DFT results

Within r2SCAN meta-GGA, ZrVSi in P4/nmm is found to have a highest phonon frequency of 388 cm-1, a mean phonon frequency of 253 cm-1, a Debye temperature of the mean phonon frequency of 486 K, a widest phonon gap of 0 cm-1, a zero point energy of 47.1 meV/atom and an isochoric specific heat at 298 K of 0.384 J/(g K). Ba3SrCu2 in C2/m was studied in r2SCAN+rVV10, where its net magnetic moment equals 0.0 μB/atom. ZnBrF in P21/c was studied in HSE06 hybrid DFT, where its calculated band gap equals 5.1 eV. Within r2SCAN meta-GGA, LiMg2Ag in Fm-3m is found to have a plasma frequency of 7.68 eV, a rms Fermi velocity of 11.4 ×10⁵ m/s and a resistivity times mean free path of 9.68 ×10⁻¹⁶ Ω m². Within r2SCAN + SOC, electron carriers in zirconium disulfide (ZrS2) in R-3m (remark: The undoped crystal's own electrons and holes change the coefficient by 10 μV/K or more up to 10¹⁸ per cm³ at 900 K, and the second set's often at heavier doping and lower temperature too. Those values hang on the gap, and on giving electrons and holes the same relaxation time. r2SCAN usually makes a gap too narrow. HSE06 gives these bands a gap of 1.62 eV) is found to have a highest power factor over relaxation time (300 K) of 15 ×10¹⁰ W/(m K² s), a highest power factor over relaxation time (600 K) of 40 ×10¹⁰ W/(m K² s) and a highest power factor over relaxation time (900 K) of 75 ×10¹⁰ W/(m K² s). YTeSe in Immm was studied in HSE06 hybrid DFT, where its calculated band gap with spin-orbit coupling equals 0.00 eV. CuC10N2H6Br6 in P-1 was studied in r2SCAN+rVV10, where its mean Bader charge (Cu) equals 0.94 e, its mean Bader charge (C) equals 0.22 e, its mean Bader charge (N) equals -1.32 e, its mean Bader charge (H) equals 0.12 e and its mean Bader charge (Br) equals -0.20 e. MgHg4Te5 (0 0 1) in I-4m2 (terminated by a half layer of Hg, with Te, Hg, Te, Hg, Te and Hg beneath and, on the other side, terminated by a half layer of Hg, with Te and Mg beneath) was studied in r2SCAN+rVV10, where its mean surface energy equals 0.24 J/m² and its mean tensile surface stress averaged over directions equals 0.3 N/m. Rb2CuVS4 in Fddd was studied in PBE0, where its calculated least direct gap equals 3.35 eV. ScCoSi3 in Cmmm was studied in r2SCAN meta-GGA, where its volume equals 15 Å³/atom. 1T-niobium ditelluride was studied in r2SCAN+rVV10, where its sizes of spin moments (with spin-orbit coupling, Nb) equals 0.22 μB. selenium dioxide (SeO2) in Cc was studied in r2SCAN+rVV10, where its energy above hull equals 59 meV/atom, its cohesive energy equals 3.49 eV/atom and its density equals 3.97 g/cm³. Measurements on SeO2 (selenolite, P42/mbc) find a density of 4.16 g/cm³ (calculated from X-ray cell). Within HISS, BaC2 in C2/c is found to have a calculated widest gap near the Fermi level of 3.754 eV and a calculated gap between filled and empty levels of 3.754 eV. CoNi2 in P2_1/m was studied in r2SCAN meta-GGA, where its magnetisation equals 1.21 T and its spin polarisation at Fermi level equals -75 %. Within r2SCAN+rVV10, iron thiogallate (FeGa2S4) in P-3m1 is found to have a formation energy of -0.7 eV/atom. Within MEAM (force field), CrMn2Ni in Fm-3m (+1.2% biaxial strain in the (001) plane) is found to have a volume of 12 Å³/atom. HfCr6Ge6 in Amm2 was studied in r2SCAN meta-GGA, where its largest spin moment within a sphere equals 2.48 μB. Within r2SCAN meta-GGA, YGaCO in R-3m (constrained to the YAlCO lattice) is found to have a calculated band gap of 1.2 eV. Within HSE06 hybrid DFT, Cu2InSbS4 in Cmc21 is found to have a calculated band gap of 1.1 eV. SrAuTeO6 in C2 was studied in r2SCAN meta-GGA, where its electron density of states mass equals 12 m_e, its effective density of conduction states at 300 K equals 1e+21 per cm³, its distance to the next conduction band of its spin equals 0.41 eV, its hole mass equals 23 m_e, its hole density of states mass equals 13 m_e and its effective density of valence states at 300 K equals 1.2e+21 per cm³. CaCu6Ga12 in R-3m was studied in r2SCAN meta-GGA, where its states at the Fermi level equals 0.27 per eV per atom. Na2Mg(SeO4)2·2H2O in P-1 (at 300 K) was studied in r2SCAN meta-GGA, where its frequency below which heat is carried (50%) equals 58 cm-1 and its frequency below which heat is carried (90%) equals 186 cm-1. Within r2SCAN meta-GGA, Ba3Ho2Cu2PtO10 in C2/m is found to have a hole mass (at 14° from a) of 4.5 m_e, a hole mass (along b) of 4.9 m_e and a hole mass (at 14° from the normal to the ab plane) of 22 m_e. Within r2SCAN+rVV10 with HSE06 band edges, Pm-3m CuAu3(100) on P4/nmm BiOF(001) (remark: this method failed a lab check: a barrier's change between two metals on one substrate) is found to have an electron barrier of 1.07 eV and a hole barrier of 3.14 eV.